Calculated properties

cubic ordered Sc0.75Al0.25N (#221), under an applied pressure of 15 GPa by PBEsol on HSE06 bands + spin-orbit coupling -> orientation-averaged electron mobility at room temperature 325.9 cm² V⁻¹ s⁻¹, μ_h (300 K, directional average) 214.3 cm² V⁻¹ s⁻¹
GaBP2 (R3m), +1.5% biaxial strain in the (10-10) plane by PBEsol on HSE06 bands + spin-orbit coupling -> orientation-averaged electron mobility at room temperature 616.9 cm² V⁻¹ s⁻¹, mean electron mobility in the plane of strain at room temperature 693.1 cm² V⁻¹ s⁻¹, out-of-plane electron mobility at room temperature under in-plane strain 464.3 cm² V⁻¹ s⁻¹, μ_h (300 K, directional average) 639.7 cm² V⁻¹ s⁻¹, mean mobility of holes parallel to the strained plane at room temperature 360.7 cm² V⁻¹ s⁻¹
rhombohedral tellurium trioxide (#167), +2.4% equibiaxial strain in (0001) by PBEsol on HSE06 bands + spin-orbit coupling -> orientation-averaged electron mobility at room temperature 82.50 cm² V⁻¹ s⁻¹, mean electron mobility in the plane of strain at room temperature 74.26 cm² V⁻¹ s⁻¹, out-of-plane electron mobility at room temperature under in-plane strain 98.98 cm² V⁻¹ s⁻¹
cubic ZrNH (#216) by PBEsol on HSE06 bands + spin-orbit coupling -> orientation-averaged electron mobility at room temperature 143.5 cm² V⁻¹ s⁻¹, μ_h (300 K, directional average) 36.61 cm² V⁻¹ s⁻¹
ZrAuIn (F-43m), -1.5% biaxial strain in the (111) plane by PBEsol on HSE06 bands + spin-orbit coupling -> orientation-averaged electron mobility at room temperature 524.9 cm² V⁻¹ s⁻¹, mean electron mobility in the plane of strain at room temperature 505.5 cm² V⁻¹ s⁻¹, out-of-plane electron mobility at room temperature under in-plane strain 563.7 cm² V⁻¹ s⁻¹, μ_h (300 K, directional average) 166.7 cm² V⁻¹ s⁻¹, mean mobility of holes parallel to the strained plane at room temperature 218.6 cm² V⁻¹ s⁻¹, hole mobility perpendicular to the strained plane at room temperature 62.94 cm² V⁻¹ s⁻¹